{"formula": "monoclinic Y₄AsS₂", "sg": "No. 12", "xc": "DFT (r2SCAN)", "free-carrier plasma energy without interband screening [eV]": 2.29, "lowest principal unscreened plasma frequency [eV]": 2.13, "lowest plasmon excitation energy [eV]": 15.23, "solar absorptance α_s (opaque) [%]": 56, "T_vis of a 10 nm film [%]": 48, "width of the hyperbolic region [eV]": 0.00}
{"formula": "tetragonal HfTaSi₂As₂", "sg": "No. 99", "xc": "DFT (r2SCAN)", "free-carrier plasma energy without interband screening [eV]": 3.81, "lowest principal unscreened plasma frequency [eV]": 2.05, "lowest plasmon excitation energy [eV]": 20.11, "solar absorptance α_s (opaque) [%]": 51, "T_vis of a 10 nm film [%]": 25, "width of the hyperbolic region [eV]": 0.00}
{"formula": "rhombohedral La₈GeAs₃Te₄", "sg": "No. 166", "xc": "r2SCAN+rVV10", "free-carrier plasma energy without interband screening [eV]": 3.47, "lowest principal unscreened plasma frequency [eV]": 3.22, "lowest plasmon excitation energy [eV]": 1.10, "extent of the optically clear region above the plasmon energy [eV]": 0.00, "solar absorptance α_s (opaque) [%]": 67, "T_vis of a 10 nm film [%]": 56}
{"formula": "cubic Mg₁₆TaAl₁₂", "sg": "No. 217", "xc": "DFT (r2SCAN)", "free-carrier plasma energy without interband screening [eV]": 3.26, "lowest plasmon excitation energy [eV]": 13.53, "LSPR quality factor −ε′/ε″ (λ = 633 nm)": 0.84, "solar absorptance α_s (opaque) [%]": 22, "T_vis of a 10 nm film [%]": 11, "absorptive part ε_2 of the interband dielectric function averaged from 800 to 2500 nm": 86}
{"formula": "B33 HfPt", "xc": "DFT (r2SCAN)", "free-carrier plasma energy without interband screening [eV]": 4.06, "lowest principal unscreened plasma frequency [eV]": 3.43, "lowest plasmon excitation energy [eV]": 14.21, "LSPR quality factor −ε′/ε″ (λ = 633 nm)": 0.04, "solar absorptance α_s (opaque) [%]": 44, "T_vis of a 10 nm film [%]": 29}
{"formula": "SrYZn10", "sg": "Pmmm", "xc": "DFT (r2SCAN)", "free-carrier plasma energy without interband screening [eV]": 5.17, "lowest principal unscreened plasma frequency [eV]": 4.52, "lowest plasmon excitation energy [eV]": 11.71, "LSPR quality factor −ε′/ε″ (λ = 633 nm)": 0.06, "solar absorptance α_s (opaque) [%]": 37, "T_vis of a 10 nm film [%]": 18}
{"formula": "orthorhombic Ti₄BC₂", "sg": "No. 63", "xc": "DFT (r2SCAN)", "free-carrier plasma energy without interband screening [eV]": 2.86, "lowest principal unscreened plasma frequency [eV]": 2.23, "lowest plasmon excitation energy [eV]": 21.08, "solar absorptance α_s (opaque) [%]": 49, "T_vis of a 10 nm film [%]": 26, "width of the hyperbolic region [eV]": 0.00}
{"formula": "orthorhombic RhPtAuIn", "sg": "No. 47", "xc": "DFT (r2SCAN)", "free-carrier plasma energy without interband screening [eV]": 5.10, "lowest principal unscreened plasma frequency [eV]": 4.51, "lowest plasmon excitation energy [eV]": 20.03, "LSPR quality factor −ε′/ε″ (λ = 633 nm)": 0.27, "solar absorptance α_s (opaque) [%]": 39, "T_vis of a 10 nm film [%]": 25}
{"formula": "tetragonal Y₂CuGa", "sg": "No. 123", "xc": "DFT (r2SCAN)", "free-carrier plasma energy without interband screening [eV]": 3.99, "lowest principal unscreened plasma frequency [eV]": 3.88, "lowest plasmon excitation energy [eV]": 13.18, "LSPR quality factor −ε′/ε″ (λ = 633 nm)": 0.13, "solar absorptance α_s (opaque) [%]": 45, "T_vis of a 10 nm film [%]": 28}
{"formula": "RbMo6Se7", "sg": "R-3", "xc": "DFT (r2SCAN)", "free-carrier plasma energy without interband screening [eV]": 0.90, "lowest principal unscreened plasma frequency [eV]": 0.34, "lowest plasmon excitation energy [eV]": 16.83, "solar absorptance α_s (opaque) [%]": 65, "T_vis of a 10 nm film [%]": 38, "width of the hyperbolic region [eV]": 0.00}
{"formula": "tetragonal MgHfPt₆", "sg": "No. 123", "xc": "DFT (r2SCAN)", "free-carrier plasma energy without interband screening [eV]": 4.54, "lowest principal unscreened plasma frequency [eV]": 4.06, "lowest plasmon excitation energy [eV]": 21.42, "solar absorptance α_s (opaque) [%]": 42, "T_vis of a 10 nm film [%]": 14, "width of the hyperbolic region [eV]": 0.00}
{"formula": "cubic CaAgZnAl", "sg": "No. 216", "xc": "DFT (r2SCAN)", "free-carrier plasma energy without interband screening [eV]": 5.73, "lowest plasmon excitation energy [eV]": 12.72, "LSPR quality factor −ε′/ε″ (λ = 633 nm)": 1.3, "solar absorptance α_s (opaque) [%]": 30, "T_vis of a 10 nm film [%]": 27, "absorptive part ε_2 of the interband dielectric function averaged from 800 to 2500 nm": 27}
{"formula": "orthorhombic La₃AuN", "sg": "No. 46", "xc": "r2SCAN+rVV10", "free-carrier plasma energy without interband screening [eV]": 3.03, "lowest principal unscreened plasma frequency [eV]": 2.90, "lowest plasmon excitation energy [eV]": 11.62, "LSPR quality factor −ε′/ε″ (λ = 633 nm)": 0.11, "solar absorptance α_s (opaque) [%]": 47, "T_vis of a 10 nm film [%]": 35}
{"formula": "cubic VFe₄Sn", "sg": "No. 216", "xc": "DFT (r2SCAN)", "free-carrier plasma energy without interband screening [eV]": 2.31, "lowest plasmon excitation energy [eV]": 15.67, "LSPR quality factor −ε′/ε″ (λ = 633 nm)": 0.20, "solar absorptance α_s (opaque) [%]": 39, "T_vis of a 10 nm film [%]": 19, "absorptive part ε_2 of the interband dielectric function averaged from 800 to 2500 nm": 46}
{"formula": "Ba2ZrIrO6", "sg": "Fm-3m", "xc": "DFT (r2SCAN)", "free-carrier plasma energy without interband screening [eV]": 1.97, "lowest plasmon excitation energy [eV]": 0.93, "extent of the optically clear region above the plasmon energy [eV]": 1.70, "solar absorptance α_s (opaque) [%]": 81, "T_vis of a 10 nm film [%]": 92, "absorptive part ε_2 of the interband dielectric function averaged from 800 to 2500 nm": 0.16}
{"formula": "BaAg3Sn", "sg": "Imma", "xc": "DFT (r2SCAN)", "free-carrier plasma energy without interband screening [eV]": 3.81, "lowest principal unscreened plasma frequency [eV]": 3.26, "lowest plasmon excitation energy [eV]": 9.01, "LSPR quality factor −ε′/ε″ (λ = 633 nm)": 0.45, "solar absorptance α_s (opaque) [%]": 40, "T_vis of a 10 nm film [%]": 36}
{"formula": "monoclinic MnNi₂Zn₂", "sg": "No. 12", "xc": "DFT (r2SCAN)", "free-carrier plasma energy without interband screening [eV]": 6.12, "lowest principal unscreened plasma frequency [eV]": 5.90, "lowest plasmon excitation energy [eV]": 13.74, "LSPR quality factor −ε′/ε″ (λ = 633 nm)": 0.14, "solar absorptance α_s (opaque) [%]": 39, "T_vis of a 10 nm film [%]": 25}
{"formula": "rhombohedral Sc₈C₃ON₃", "sg": "No. 166", "xc": "DFT (r2SCAN)", "free-carrier plasma energy without interband screening [eV]": 2.65, "lowest principal unscreened plasma frequency [eV]": 2.32, "lowest plasmon excitation energy [eV]": 12.37, "solar absorptance α_s (opaque) [%]": 62, "T_vis of a 10 nm film [%]": 46, "width of the hyperbolic region [eV]": 0.00}
{"formula": "rhombohedral La₂Mg₁₂Ag₅", "sg": "No. 166", "xc": "DFT (r2SCAN)", "free-carrier plasma energy without interband screening [eV]": 3.42, "lowest principal unscreened plasma frequency [eV]": 3.22, "lowest plasmon excitation energy [eV]": 9.86, "LSPR quality factor −ε′/ε″ (λ = 633 nm)": 0.84, "solar absorptance α_s (opaque) [%]": 31, "T_vis of a 10 nm film [%]": 33}
{"formula": "tetragonal Li₂Sc₂PdPtAl₂", "sg": "No. 115", "xc": "DFT (r2SCAN)", "free-carrier plasma energy without interband screening [eV]": 3.73, "lowest principal unscreened plasma frequency [eV]": 3.62, "lowest plasmon excitation energy [eV]": 1.22, "extent of the optically clear region above the plasmon energy [eV]": 0.00, "solar absorptance α_s (opaque) [%]": 53, "T_vis of a 10 nm film [%]": 26}
{"formula": "orthorhombic Ba₂PdZn₃", "sg": "No. 69", "xc": "DFT (r2SCAN)", "free-carrier plasma energy without interband screening [eV]": 3.91, "lowest principal unscreened plasma frequency [eV]": 3.45, "lowest plasmon excitation energy [eV]": 7.12, "LSPR quality factor −ε′/ε″ (λ = 633 nm)": 1.0, "solar absorptance α_s (opaque) [%]": 35, "T_vis of a 10 nm film [%]": 44}
{"formula": "monoclinic Nb₃WB₄", "sg": "No. 6", "xc": "DFT (r2SCAN)", "free-carrier plasma energy without interband screening [eV]": 5.23, "lowest principal unscreened plasma frequency [eV]": 4.52, "lowest plasmon excitation energy [eV]": 23.53, "solar absorptance α_s (opaque) [%]": 42, "T_vis of a 10 nm film [%]": 23, "width of the hyperbolic region [eV]": 0.00}
{"formula": "tetragonal AuZn₂", "sg": "No. 139", "xc": "DFT (r2SCAN)", "free-carrier plasma energy without interband screening [eV]": 8.67, "lowest principal unscreened plasma frequency [eV]": 8.45, "lowest plasmon excitation energy [eV]": 11.81, "LSPR quality factor −ε′/ε″ (λ = 633 nm)": 2.1, "solar absorptance α_s (opaque) [%]": 21, "T_vis of a 10 nm film [%]": 34}
{"formula": "hexagonal Sc₃Ru₃Ge₂As", "sg": "No. 189", "xc": "DFT (r2SCAN)", "free-carrier plasma energy without interband screening [eV]": 4.01, "lowest principal unscreened plasma frequency [eV]": 1.17, "lowest plasmon excitation energy [eV]": 18.92, "solar absorptance α_s (opaque) [%]": 47, "T_vis of a 10 nm film [%]": 24, "width of the hyperbolic region [eV]": 1.06}